Calculated properties

optB88-vdW predicts that full-Heusler Ru2MnGe (remark: in its own antiferromagnetic order) has a total magnetic moment of 0.00 μB/formula unit.

r²SCAN gives RbLiCoMnSe3 (C2/m, no. 12) a total magnetic moment of 0.00 μB/formula unit.

r²SCAN predicts that VPd2Au (Cmcm, no. 63) (remark: not the ground state) has a total magnetic moment of 1.89 μB/formula unit.

r2SCAN+SOC gives Mn3Sn (P4mm) a total magnetic moment of 0.00 μB/formula unit.

r2SCAN+U gives AgPdCrO4 (Imma, no. 74) a total magnetic moment of 0.00 μB/formula unit.

r²SCAN predicts that layered LiNiO2 (remark: another spin order may be lower) has a total magnetic moment of 1.0 μB/formula unit.

r²SCAN predicts that LaPd2Al3 (C2/m, no. 12) has a total magnetic moment of 0.00 μB/formula unit.

r²SCAN predicts that InBO2 (R-3, no. 148) has a total magnetic moment of 0.00 μB/formula unit.

r²SCAN predicts that Hf2MoHg (P4/mmm) has a total magnetic moment of 0.00 μB/formula unit.

r2SCAN+U predicts that HTB-FeF3 has a total magnetic moment of 0.00 μB/formula unit.

r²SCAN predicts that Ba2CuZnO4 (P4/mmm) has a total magnetic moment of 0.00 μB/formula unit.

r2SCAN+rVV10 predicts that Zn2Sn2SbAs3 (C2, no. 5) has a total magnetic moment of 0.00 μB/formula unit.

r²SCAN predicts that YMnNi (P63/mmc) has a total magnetic moment of 3.59 μB/formula unit.

sX-LDA predicts that ZnCuAl4O8 (F-43m, no. 216) (remark: another spin order may be lower) has a total magnetic moment of 1.00 μB/formula unit.

GGA-PBE gives Ag2CoAl (P3m1, no. 156) (remark: doubtful; another spin order may be lower) a total magnetic moment of 1.08 μB/formula unit.

r²SCAN gives Ho2MgO4 (C2/m, no. 12) (remark: 4f moments left out) a total magnetic moment of 0.00 μB/formula unit.

r²SCAN gives HgFeBO4 (Ccc2, no. 37) a total magnetic moment of 0.00 μB/formula unit.

GGA-PBEsol predicts that Bi2MnFeO6 (R3, no. 146) (remark: another spin order may be lower) has a total magnetic moment of 7.00 μB/formula unit.

r²SCAN predicts that Sr2FeInO5 (Ima2, no. 46) has a total magnetic moment of 0.00 μB/formula unit.

r²SCAN gives BaGdScO4 (Cmcm, no. 63) a total magnetic moment of 0.00 μB/formula unit.

r²SCAN predicts that CaY3Te4 (Pm-3m, no. 221) has a total magnetic moment of 0.00 μB/formula unit.

r2SCAN+rVV10 predicts that Al(SeO3)Br·6H2O (R3c, no. 161) has a total magnetic moment of 0.00 μB/formula unit.

r2SCAN+U+rVV10 predicts that ZnV2O6 (C2/c) has a total magnetic moment of 0.00 μB/formula unit.

r²SCAN predicts that AgF (I-4m2, no. 119) has a total magnetic moment of 0.00 μB/formula unit.

r2SCAN+U predicts that Fe3O2(BO3) (Pbam, no. 55) has a total magnetic moment of 0.00 μB/formula unit.

GGA-PBEsol gives TiO (F-43m) a total magnetic moment of 0.12 μB/formula unit.

r²SCAN predicts that MnHg2TeO6 (P-1, no. 2) has a total magnetic moment of 0.00 μB/formula unit.

r2SCAN+U predicts that BaFeF4 (Cmc2_1, no. 36) (remark: in its own antiferromagnetic order) has a total magnetic moment of 0.00 μB/formula unit.